tetragonal NbMo₂Al (No. 123) / r2SCAN+SOC / volume of the unit cell (4 atoms): 63.82 Å³
rhombohedral InBN₂ (No. 146) / DFT-LDA / unit cell volume (hexagonal axes): 432.7 Å³ / number of atoms in the cell: 36
tetragonal MoAl₃Cu₂ (No. 123) / r2SCAN meta-GGA / volume of the unit cell (Z = 1): 82.43 Å³
orthorhombic CoPt₂Cu₃ (No. 47) / DFT-LDA / cell volume (6 atoms): 73.14 Å³ / volume per atom: 12.19 Å³
orthorhombic Pt₃ZnSb₂ (No. 63) / HSE12+SOC / unit cell volume: 459.5 Å³ / number of atoms in the cell: 24
orthorhombic PdTi₃Sn₁₂O₃₂ (No. 69) / r2SCANh / volume of the unit cell (Z = 4): 2221 Å³
orthorhombic HfPd₃Pt₄ (No. 71) / r2SCAN meta-GGA / unit cell volume (16 atoms): 248.8 Å³
C2H8Cl2N4Se2Zn (P-1) / MACE-MPA-0+D3(BJ) (machine-learned potential) / cell volume: 550.9 Å³ / number of atoms in the cell: 38 / volume per atom: 14.50 Å³
tetragonal AlCo (No. 129) / DFT (PBEsol) / cell volume V: 48.75 Å³ / number of formula units Z: 2
rhombohedral SrTiO₃ (No. 160) / DFT-LDA / unit cell volume (hexagonal axes): 172.8 Å³ / number of formula units Z: 3
antifluorite K₂Te / r2SCAN+D3(BJ) / cell volume V: 533.6 Å³ / number of formula units Z: 4
orthorhombic PdGe / PET-OMAD-S (machine-learned potential) / unit-cell volume: 126.5 Å³ / number of formula units Z: 4
tetragonal RbCrF₅ (No. 83) / r2SCAN+U / volume of the unit cell: 115.4 Å³ / number of formula units Z: 1
monoclinic Rb₂In₂As₂O (No. 12) / r2SCAN meta-GGA / unit cell volume (14 atoms): 388.6 Å³
monoclinic ordered Mg₀.₅Hg₀.₅Se (No. 8) / DFT-LDA / volume of the unit cell (16 atoms): 418.7 Å³
hexagonal Nb₂GaB (No. 194) / BEEF-vdW / unit cell volume (8 atoms): 122.6 Å³ / volume per atom: 15.32 Å³
Pt3CuAg2 (R-3m) / r2SCAN meta-GGA / unit cell volume (hexagonal axes, 18 atoms): 274.3 Å³
tetragonal GaAl₄Sb₅ (No. 119) / PET-MAD-S 1.6 (machine-learned potential) / conventional cell volume: 588.6 Å³ / number of formula units Z: 2
orthorhombic SiTe₂ (No. 72) / r2SCAN+D3(BJ) / unit cell volume (Z = 4): 416.5 Å³
trigonal W₃Mo₃Al₂C₄ (No. 164) / r2SCAN+SOC / volume of the conventional unit cell: 149.1 Å³ / number of formula units Z: 1 / volume per atom: 12.43 Å³
orthorhombic YTiPd₆ (No. 25) / HSE06 hybrid DFT / cell volume V (8 atoms): 128.8 Å³
monoclinic NaRuO₃ (No. 11) / optPBE-vdW / unit cell volume (10 atoms): 122.1 Å³
orthorhombic HfPtAl (No. 62) / r2SCAN meta-GGA / volume of the unit cell (12 atoms): 208.7 Å³
tetragonal AlCu (No. 123) / PET-OMat-S (machine-learned potential) / volume of the conventional unit cell: 26.68 Å³ / number of atoms in the cell: 2 / volume per atom: 13.34 Å³
tetragonal Mo₃Fe₂ (No. 83) / r2SCAN meta-GGA / volume of the unit cell (10 atoms): 143.1 Å³
orthorhombic ordered Hg₀.₈Zn₀.₂Te (No. 44) / MACE-MPA-0+D3(BJ) (machine-learned potential) / unit cell volume: 677.0 Å³ / number of atoms in the cell: 20
hexagonal Sc₂GaC (No. 194) / r2SCAN meta-GGA / cell volume (Z = 2): 137.9 Å³
cubic Cs₃InF₆ (No. 225) / PET-MAD-S 1.6 (machine-learned potential) / volume of the unit cell (Z = 4): 916.4 Å³
orthorhombic Li₂NiSiO₄ (No. 42) / DFT (PBEsol) / unit cell volume: 318.6 Å³ / number of atoms in the cell: 32
rhombohedral IrPt (No. 166) / DFT (PBEsol) / unit cell volume (hexagonal axes): 87.21 Å³ / number of formula units Z: 3
tetragonal Bi₂O₂S (No. 139) / DFT (PBE) / unit cell volume: 185.2 Å³ / number of formula units Z: 2
monoclinic Sr₃Ge₂P₄ (No. 14) / r2SCAN+rVV10 / unit cell volume (36 atoms): 906.1 Å³